First-principles data

formula  symmetry  functional  remark  result
LaPb4CsF12  C2  DFT-r2SCAN  -  cell volume 651.2 Å³; number of atoms in the cell 36
MgPb3GeTe5  R3m  rev-vdW-DF2  doubtful: the cell isn't fully relaxed  unit-cell volume (hexagonal axes) 976.6 Å³; number of atoms in the cell 30
FeCr8  I4/mmm  DFT-r2SCAN  -  unit cell volume 228.1 Å³; number of atoms in the cell 18
CuAuBe2  P4/mmm  DFT-r2SCAN  -  unit cell volume (4 atoms) 44.80 Å³
K2LiBi  Cmcm  DFT-r2SCAN  -  conventional cell volume (16 atoms) 599.1 Å³
beta-Ag3SI  -  r2SCAN+rVV10  -  conventional cell volume (5 atoms) 119.2 Å³
Zn5Ru6P  Immm  DFT-PBEsol  -  unit-cell volume 313.3 Å³; number of formula units Z 2
Zn3CdS4  P-43m  PET-OMat-S+D3(BJ) (machine-learned potential)  -  unit cell volume 166.3 Å³; number of formula units Z 1
ZrSc2As2Se2  Pmmm  DFT (LDA)  -  cell volume V 148.4 Å³; number of formula units Z 1
ZnCo2V  P4/mmm  WC  -  unit cell volume (Z = 1) 45.37 Å³; volume per atom 11.34 Å³
murashkoite (FeP)  -  DFT-r2SCAN  -  unit cell volume 90.72 Å³; number of formula units Z 4
ZrSeS  F-43m  r2SCAN+rVV10  -  volume of the conventional unit cell 1188 Å³; number of atoms in the cell 48